Calculated properties

When WMnRh6 in P4/mmm is calculated with DFT (r2SCAN), the distance to the convex hull is 0.0 meV per atom, the atomisation energy per atom is 5.76 eV atom⁻¹, the density of states at the Fermi energy is 0.67 per eV per atom, the unrenormalised electronic heat capacity coefficient is 12.64 mJ/(mol K²), the density ρ is 12.76 g cm⁻³ and the formation energy with SOC is -0.275 eV atom⁻¹.

We ran DFT (r2SCAN) on Mg3Pd2Ag3 in P-62m and found that its distance to the convex hull is 69 meV per atom, its atomisation energy per atom is 3.10 eV atom⁻¹, its density of states at the Fermi energy is 0.32 per eV per atom, its unrenormalised electronic heat capacity coefficient is 6.00 mJ/(mol K²) and its density ρ is 7.37 g cm⁻³.

When Pb2BiI in R-3m is calculated with r²SCAN+rVV10, the distance to the convex hull is 15 meV per atom, the atomisation energy per atom is 2.81 eV atom⁻¹, the density of states at the Fermi energy is 0.019 per eV per atom, the unrenormalised electronic heat capacity coefficient is 0.20 mJ/(mol K²), the density ρ is 8.49 g cm⁻³ and the formation energy with SOC is -0.214 eV atom⁻¹.

When orthorhombic ZnHf₄N₂ in Cmcm is calculated with DFT (r2SCAN), the distance to the convex hull is 10 meV per atom, the atomisation energy per atom is 6.45 eV atom⁻¹, the density of states at the Fermi energy is 0.26 per eV per atom, the unrenormalised electronic heat capacity coefficient is 4.27 mJ/(mol K²), the density ρ is 12.88 g cm⁻³ and the formation energy with SOC is -1.238 eV atom⁻¹.

We ran PBEsol+DMFT on hexagonal PtPdGe in P6₃mc and found that its γ_el is 2.352 mJ/(mol K²).

When tetragonal CrW₂ZrN₂ in P4mm is calculated with PBEsol+DMFT, the γ_el is 4.956 mJ/(mol K²).

We ran r²SCAN, harmonic, at constant volume on trigonal Ti₈Mg₆N₇ in P3̄m1 and found that its lattice specific heat at 298 K in the harmonic approximation (r2SCAN) is 418 J/(mol K).

We ran DFT (r2SCAN) on monoclinic CuAgSe₂ in C2/m and found that its distance to the convex hull is 12 meV per atom, its atomisation energy per atom is 3.10 eV atom⁻¹, its density of states at the Fermi energy is 0.24 per eV per atom, its unrenormalised electronic heat capacity coefficient is 2.20 mJ/(mol K²) and its density ρ is 6.61 g cm⁻³.

We ran r²SCAN+rVV10 on trigonal GdSiI in P3̄m1 and found that its distance to the convex hull is 0.0 meV per atom, its atomisation energy per atom is 4.68 eV atom⁻¹, its density of states at the Fermi energy is 0.26 per eV per atom, its unrenormalised electronic heat capacity coefficient is 1.83 mJ/(mol K²), its density ρ is 6.22 g cm⁻³ and its formation energy with SOC is -1.156 eV atom⁻¹.

We ran DFT (r2SCAN) on tetragonal ZnPdCaSi₂ in I4̄m2 and found that its distance to the convex hull is 0.0 meV per atom, its atomisation energy per atom is 4.01 eV atom⁻¹, its density of states at the Fermi energy is 0.27 per eV per atom, its unrenormalised electronic heat capacity coefficient is 3.15 mJ/(mol K²) and its density ρ is 5.14 g cm⁻³.

When tetragonal Ir₂CrNb in P4/mmm is calculated with DFT (r2SCAN), the distance to the convex hull is 25 meV per atom, the atomisation energy per atom is 6.51 eV atom⁻¹, the density of states at the Fermi energy is 0.40 per eV per atom, the unrenormalised electronic heat capacity coefficient is 3.80 mJ/(mol K²), the density ρ is 14.79 g cm⁻³ and the formation energy with SOC is -0.463 eV atom⁻¹.

When orthorhombic Ir₂CrScSb₂ in Pmn2₁ is calculated with DFT (r2SCAN), the distance to the convex hull is 13 meV per atom, the atomisation energy per atom is 5.10 eV atom⁻¹, the density of states at the Fermi energy is 0.61 per eV per atom, the unrenormalised electronic heat capacity coefficient is 8.70 mJ/(mol K²), the density ρ is 10.12 g cm⁻³ and the formation energy with SOC is -0.611 eV atom⁻¹.